formula & space group & system & theory & remark & result \\
\hline
monoclinic C20H30Se & #5 & - & r2SCAN+rVV10 shifted to the HSE06 gap & - & threshold energy for direct absorption of 1 per micrometer 4.80 eV; calculated excess of the optical onset over the energy gap 0.03 eV; threshold energy for direct absorption of 10 per micrometer 4.87 eV; direct absorption coefficient at 589 nm 0.00 per μm; ideal solar cell efficiency for a 0.5 μm thick absorber with direct absorption only 0.0 % \\
triclinic C16H23NO8 & #1 & - & r2SCAN+rVV10 & - & stiffness coefficient c24 2.4 GPa; stiffness coefficient c25 0.5 GPa; stiffness coefficient c26 4.4 GPa; stiffness coefficient c34 -2.0 GPa; stiffness coefficient c35 -3.2 GPa; stiffness coefficient c36 0.0 GPa \\
triclinic W2NiMgO8 & #1 & - & r2SCAN+U & - & valence-band separation Ev1 − Ev2 within the VBM spin channel 0.07 eV \\
NaMnZrS3 & Cmcm & - & r2SCAN & - & magnetisation μ0M 0.38 T; Fermi-level spin polarization -100 % \\
tetragonal TiSc2GeN & #123 & - & HSE06 & doubtful: it includes the strain energy of another functional's geometry & formation energy from the elements -1.12 eV atom⁻¹ \\
LaIr2Zn9 & I41/amd & - & r2SCAN & - & 3d-projected electron count per Zn site in the occupied bands 10; barycentre of the filled part of the Zn 3d band referenced to the Fermi energy -7.50 eV \\
trigonal nickel thiogallate (NiGa2S4) & #164 & at 600 K & r2SCAN+rVV10 & - & κ_lat (a axis) 12 W/m-K; lattice contribution to the b-axis thermal conductivity 12 W/m-K; lattice part of the thermal conductivity along c 1.4 W/m-K \\
rhombohedral In3Rh4Y & #166 & - & r2SCAN & - & NN Rh–In separation 2.70 Å; NN Y–Rh separation 2.86 Å \\